Computed values

## Sr2NiSiO5 in P4/mmm
r2SCAN, quasi-harmonic to first order, at constant pressure, with the electrons' part, if any results
heat capacity at constant pressure at 300 K by r2SCAN: 179.1 J/(mol K)

## 2H delafossite silver indium oxide (AgInO2)
PBEsol results
lowest optical phonon at the zone centre (negative if imaginary): 28.87 cm⁻¹
mean linear thermal expansion coefficient at 300 K: 6.381 10⁻⁶/K
thermal expansion coefficient across the c axis at 300 K: 8.220 10⁻⁶/K
thermal expansion coefficient along the c axis at 300 K: 2.702 10⁻⁶/K
mean Grüneisen parameter at 300 K: 0.968
heat capacity at constant pressure at 300 K: 83.00 J/(mol K)

## hexagonal Sc3Mo2Sn3Si in P63/mcm
a learned potential, quasi-harmonic to first order, at constant pressure, on a structure that the potential relaxed and DFT didn't results
heat capacity at constant pressure at 300 K by a learned potential: 210.6 J/(mol K)

## rhombohedral YAgS2 in R-3m
r2SCAN, harmonic results
ratio of the lowest phonon gap's upper edge to its lower (1 if there is no gap) by r2SCAN: 1.06
zero-point energy by r2SCAN: 28.4 meV per atom
vibrational entropy at 298 K by r2SCAN: 158.0 J/(mol K)

## rhombohedral ScTiN2 in R-3m
PBEsol, harmonic results
ratio of the lowest phonon gap's upper edge to its lower (1 if there is no gap) by PBEsol: 1.12
zero-point energy by PBEsol: 74.1 meV per atom
vibrational entropy at 298 K by PBEsol: 57.2 J/(mol K)

## trigonal barium antimonate (BaSb2O6) in P-31m
PET-MAD, quasi-harmonic to first order, at constant pressure, on a structure that the potential relaxed and DFT didn't results
heat capacity at constant pressure at 300 K by a learned potential: 170.1 J/(mol K)

## ReAlGe in I4mm, element: Ge
a learned potential, harmonic, at constant volume, on a structure that the potential relaxed and DFT didn't results
harmonic heat capacity at 298 K by a learned potential: 67.2 J/(mol K)

## RbSrBi in P4/nmm
PBEsol, quasi-harmonic to first order, at constant pressure, with the electrons' part, if any results
heat capacity at constant pressure at 300 K by PBEsol: 75.9 J/(mol K)

## frankdicksonite (barium fluoride) (BaF2)
PBEsol results
lowest optical phonon at the zone centre (negative if imaginary): 182.0 cm⁻¹
mean linear thermal expansion coefficient at 300 K: 18.15 10⁻⁶/K
mean Grüneisen parameter at 300 K: 1.698
heat capacity at constant pressure at 300 K: 71.67 J/(mol K)
entropy at 298.15 K: 95.46 J/(mol K)
experimental value: Grüneisen parameter = 1.57 (high-temperature value, thermal expansion), heat capacity = 70.5 J/(mol K) (cubic, 274 K), standard entropy = 96 J/(mol K) (cubic)

## rhombohedral CaCdC2O6 in R-3
PET-OMAD-S (machine-learned potential) results
lowest optical phonon at the zone centre (negative if imaginary): 99.04 cm⁻¹
mean linear thermal expansion coefficient at 300 K: 5.783 10⁻⁶/K
mean Grüneisen parameter at 300 K: 0.637
heat capacity at constant pressure at 300 K: 162.7 J/(mol K)
entropy at 298.15 K: 189.6 J/(mol K)

## cubic TlTcO3 in Fd-3m, double counting: following, kelvin: 600
PBEsol+DMFT at 600 K results
magnetic ions' share of the states at the poorer edge of the gap by DMFT, taken as 0 if there is no gap or a wide band sets it: 0.0 %
electronic heat capacity coefficient by DMFT: 32.0 mJ/(mol K²)

## cubic Li3AgCl4 in Pm-3m
PBEsol results
remark: doubtful
mean Grüneisen parameter at 300 K: 2.245
heat capacity at constant pressure at 300 K: 204.88 J/(mol K)